hexagonal Nb₂GaC(101̄0)/orthorhombic PtO₂(010) was studied in r2SCAN+rVV10, where its shortest distance across the interface equals 2.01 Å and its interface dipole potential equals -3.01 eV.
cubic Ir(100)/tetragonal CdZnTe₂(001) [zincblende (100)] was studied in r2SCAN+rVV10, where its shortest distance across the interface equals 2.49 Å and its interface dipole potential equals 1.11 eV.
Within r2SCAN+rVV10, orthorhombic Fe₃Al₂Si₄(010)/tetragonal NbAs(001) is found to have a shortest distance across the interface of 2.52 Å.
hexagonal NbN(101̄0)/chalcopyrite CuAlTe₂(110) was studied in r2SCAN+rVV10, where its shortest distance across the interface equals 1.90 Å and its interface dipole potential equals 0.70 eV.
Within r2SCAN+rVV10, Pm-3m Fe4N(100) on Pnma Sb2S3(100) is found to have a shortest distance across the interface of 2.22 Å and an interface dipole potential of 0.08 eV.
monoclinic Ta₂Se₃(101̄)/orthorhombic AlInN₂(010) [wurtzite (10-10)] was studied in r2SCAN+rVV10, where its shortest distance across the interface equals 1.85 Å and its interface dipole potential equals 0.00848 eV.
Fm-3m TiC(100) on R-3m Bi2Se3(0001) was studied in r2SCAN+rVV10, where its shortest distance across the interface equals 3.01 Å and its interface dipole potential equals -0.25 eV.
hexagonal WC(101̄1)/orthorhombic GeS(100) was studied in r2SCAN+rVV10, where its shortest distance across the interface equals 2.43 Å and its interface dipole potential equals 0.17 eV.
Within r2SCAN+rVV10, tetragonal TiAlN₂(001) [rock salt (100)]/olivine-type Ca₂GeO₄(101) is found to have a shortest distance across the interface of 1.84 Å and an interface dipole potential of 2.24 eV.
bcc Ta(110)/perovskite YScO₃(001) was studied in r2SCAN+rVV10, where its shortest distance across the interface equals 1.99 Å and its interface dipole potential equals 2.04 eV.
cubic Sr₃SnO(111)/rhombohedral YOF(0001) was studied in r2SCAN+rVV10, where its shortest distance across the interface equals 2.40 Å and its interface dipole potential equals 0.89 eV.
Within r2SCAN+rVV10, hexagonal Zr(0001)/tetragonal Si₃Ge(110) [diamond structure (100)] is found to have a shortest distance across the interface of 2.56 Å and an interface dipole potential of -0.288 eV.
rutile IrO₂(110)/tetragonal Ba₂SnO₄(001) was studied in r2SCAN+rVV10, where its shortest distance across the interface equals 1.91 Å and its interface dipole potential equals 3.79 eV.
tetragonal TaO₂(100)/cubic ZnSe(110) was studied in r2SCAN+rVV10, where its shortest distance across the interface equals 2.06 Å and its interface dipole potential equals 0.0619 eV.
Within r2SCAN+rVV10, kesterite Cu₂ZnSnS₄(100)/tetragonal BaO₂(001) is found to have a shortest distance across the interface of 2.88 Å.
cubic C(100)/β-Ba₂TiO₄(101̄) was studied in r2SCAN+rVV10, where its shortest distance across the interface equals 1.24 Å.
tetragonal BaSrTi₂O₆(100) [perovskite (110)]/rhombohedral BiAlO₃(112̄0) was studied in r2SCAN+rVV10, where its shortest distance across the interface equals 1.86 Å.
Within r2SCAN+rVV10, tetragonal TiSb₂(101)/palmierite-type Ba₃V₂O₈(011̄5) is found to have a shortest distance across the interface of 1.97 Å and an interface dipole potential of 1.17 eV.
Within r2SCAN+rVV10, Cmcm TiSi2(001) on Pnma MgB4(001) is found to have a shortest distance across the interface of 2.01 Å and an interface dipole potential of 0.05 eV.
Within r2SCAN+rVV10, Fd-3m MgAl2O4(100) on Fm-3m YN(100) is found to have a shortest distance across the interface of 1.83 Å.
orthorhombic BaAu₂P₄(001)/rock-salt TmN(100) was studied in r2SCAN+rVV10, where its shortest distance across the interface equals 1.75 Å.
tetragonal CdSnAs₂(100)/tetragonal AlInAs₂(001) [zincblende (100)], fit 4 was studied in r2SCAN+rVV10, where its minimum film–substrate interatomic distance equals 2.41 Å.
Within r2SCAN+rVV10, P-4m2 AlGaAs2(001) [zincblende (100)] on I-42d ZnSiAs2(100), fit 4 is found to have a minimum film–substrate interatomic distance of 2.39 Å and an interface dipole energy of 0.20 eV.
Within r2SCAN+rVV10, Pn-3m Cu2O(110) on F-43m CdS(110) is found to have a shortest distance across the interface of 2.15 Å.
cubic TaC(100)/tetragonal InGaSb₂(001) [zincblende (100)] was studied in r2SCAN+rVV10, where its shortest distance across the interface equals 2.09 Å and its interface dipole potential equals -0.741 eV.
Within r2SCAN+rVV10, orthorhombic CrB(010)/rhombohedral Bi₂Te₃(0001) is found to have a shortest distance across the interface of 2.45 Å and an interface dipole potential of -0.313 eV.
Fd-3m TiW(100) [bcc (100)] on P63mc AlN(10-10) was studied in r2SCAN+rVV10, where its shortest distance across the interface equals 2.19 Å and its interface dipole potential equals 0.55 eV.
tetragonal TaMoN(001)/cubic AgSbF₆(100) was studied in r2SCAN+rVV10, where its shortest distance across the interface equals 1.99 Å and its interface dipole potential equals -2.41 eV.
hexagonal Hf₂S(0001)/cubic GeTe(100) was studied in r2SCAN+rVV10, where its shortest distance across the interface equals 2.74 Å and its interface dipole potential equals 0.20 eV.
Within r2SCAN+rVV10, hexagonal PtSn(101̄0)/trigonal Si₃N₄(101̄0) is found to have a shortest distance across the interface of 2.06 Å and an interface dipole potential of -0.08 eV.
Within r2SCAN+rVV10, rhombohedral Pt₃Te₄(0001)/orthorhombic SrZnO₂(001) is found to have a shortest distance across the interface of 2.95 Å and an interface dipole potential of 0.19 eV.
Within r2SCAN+rVV10, tetragonal ZrH₂(112)/brownmillerite-type Ca₂Al₂O₅(110) is found to have a shortest distance across the interface of 2.08 Å and an interface dipole potential of 2.04 eV.